{"formula": "monoclinic As3PSe6", "sg": "Cm, No. 8", "xc": "PET-OMat-S+D3(BJ) (machine-learned potential)", "unit-cell volume [Å³]": 456.7, "number of atoms in the cell": 20}
{"formula": "monoclinic Y2InAlN4", "sg": "P2/m, No. 10", "xc": "r²SCAN", "unit-cell volume (8 atoms) [Å³]": 100.6}
{"formula": "trigonal InB5As2Sb4", "sg": "P3m1, No. 156", "xc": "r²SCAN", "unit-cell volume [Å³]": 227.3, "number of atoms in the cell": 12}
{"formula": "cubic trihafnium tetranitride", "sg": "I-43d, No. 220", "xc": "r²SCAN", "unit-cell volume (Z = 4) [Å³]": 301.8}
{"formula": "rhombohedral SrCd2Au2Al2", "sg": "R-3m, No. 166", "xc": "HSE06", "unit-cell volume (hexagonal axes, 21 atoms) [Å³]": 475.9}
{"formula": "monoclinic Bi2Ge2Se7", "sg": "C2/m, No. 12", "xc": "PBEsol", "unit-cell volume (22 atoms) [Å³]": 649.2}
{"formula": "rhombohedral Al2TeSe", "sg": "R3m, No. 160", "xc": "LDA", "unit-cell volume (hexagonal axes) [Å³]": 323.1, "number of formula units Z": 3}
{"formula": "trigonal Nb4CoAl7", "sg": "P-3m1, No. 164", "xc": "r²SCAN", "unit-cell volume (Z = 1) [Å³]": 183.2, "volume per atom [Å³]": 15.27}
{"formula": "rhombohedral YInTe2", "sg": "R-3m, No. 166", "xc": "r2SCAN+rVV10", "unit-cell volume (hexagonal axes, Z = 3) [Å³]": 399.0}
{"formula": "tetragonal iron digermanide (FeGe2)", "sg": "P4/mmm, No. 123", "xc": "MACE-MPA-0 (machine-learned potential)", "unit-cell volume [Å³]": 43.45, "number of formula units Z": 1}
{"formula": "rhombohedral Nb3SnBP", "sg": "R3m, No. 160", "xc": "r²SCAN", "unit-cell volume (hexagonal axes, 18 atoms) [Å³]": 293.2, "volume per atom [Å³]": 16.29}
{"formula": "rhombohedral Cs3PS3", "sg": "R3m, No. 160", "xc": "r²SCAN", "unit-cell volume (hexagonal axes, Z = 3) [Å³]": 723.1}
{"formula": "Sc2Mg2Hf", "sg": "R-3m", "xc": "r²SCAN", "unit-cell volume (hexagonal axes) [Å³]": 353.1, "number of atoms in the cell": 15}
{"formula": "MgCuO2", "sg": "P-6m2", "xc": "MACE-MPA-0 (machine-learned potential)", "unit-cell volume (4 atoms) [Å³]": 44.74, "volume per atom [Å³]": 11.19}
{"formula": "orthorhombic BaSrNiH4", "sg": "Cmcm, No. 63", "xc": "r²SCAN", "unit-cell volume [Å³]": 441.0, "number of atoms in the cell": 28}
{"formula": "trigonal CsPd9Ag6S2", "sg": "P-3, No. 147", "xc": "r²SCAN", "unit-cell volume (Z = 1) [Å³]": 346.5, "volume per atom [Å³]": 19.25}
{"formula": "Cu2UO2Cl4", "sg": "I4/m", "xc": "r2SCAN+D4", "unit-cell volume [Å³]": 403.4, "number of atoms in the cell": 18, "volume per atom [Å³]": 22.41}
{"formula": "trigonal Sn3Si3Bi", "sg": "P-3, No. 147", "xc": "r²SCAN", "unit-cell volume (70 atoms) [Å³]": 2043}
{"formula": "La2GeI2", "sg": "P-3m1", "xc": "vdW-DF-cx", "unit-cell volume [Å³]": 183.6, "number of atoms in the cell": 5, "volume per atom [Å³]": 36.73}
{"formula": "monoclinic Ag2HgSnSe2S2", "sg": "C2, No. 5", "xc": "PET-OMAD-S+D3(BJ) (machine-learned potential)", "unit-cell volume (16 atoms) [Å³]": 393.1}
{"formula": "cubic ZnAg3", "sg": "Pm-3m, No. 221", "xc": "WC", "unit-cell volume [Å³]": 64.34, "number of formula units Z": 1, "volume per atom [Å³]": 16.09}
{"formula": "Li9MgB9", "sg": "Cm", "xc": "r²SCAN", "unit-cell volume [Å³]": 394.4, "number of formula units Z": 2}
{"formula": "orthorhombic tristrontium diarsenide (Sr3As2)", "sg": "Immm, No. 71", "xc": "optB88-vdW", "unit-cell volume (10 atoms) [Å³]": 396.9}
{"formula": "fcc neptunium dihydride", "xc": "vdW-DF2", "remark": "not the ground state", "unit-cell volume (Z = 4) [Å³]": 159.7, "volume per atom [Å³]": 13.31}
{"formula": "monoclinic LiAgHgSiS4", "sg": "Pc, No. 7", "xc": "SevenNet-l3i5 (machine-learned potential)", "unit-cell volume [Å³]": 356.4, "number of formula units Z": 2, "volume per atom [Å³]": 22.27}
{"formula": "hexagonal LaPdGa", "sg": "P-6m2, No. 187", "xc": "SCAN+rVV10", "unit-cell volume (Z = 1) [Å³]": 67.43}
{"formula": "orthorhombic Si3C2Ge", "sg": "Imm2, No. 44", "xc": "MACE-MPA-0 (machine-learned potential)", "unit-cell volume [Å³]": 159.4, "number of formula units Z": 2}
{"formula": "tetragonal Ca2Sc2CBi2", "sg": "I4/mmm, No. 139", "xc": "r²SCAN", "unit-cell volume (Z = 2) [Å³]": 341.0}
{"formula": "cubic Cs2TlGaF6", "sg": "Fm-3m, No. 225", "xc": "r²SCAN", "unit-cell volume (40 atoms) [Å³]": 770.4}
{"formula": "monoclinic La2AgIn3", "sg": "Cm, No. 8", "xc": "PBEsol", "unit-cell volume [Å³]": 315.4, "number of formula units Z": 2}
{"formula": "orthorhombic In5GaN6", "sg": "C222, No. 21", "xc": "PBEsol", "unit-cell volume [Å³]": 353.6, "number of atoms in the cell": 24}
{"formula": "Fe(SCN)2", "sg": "C2/m", "xc": "r2SCAN+rVV10", "unit-cell volume (14 atoms) [Å³]": 229.7}